Calculated properties

CuCo2(PO4)2 (space group P-1) by r2SCAN+U => volume per atom 11.1 Å^3/atom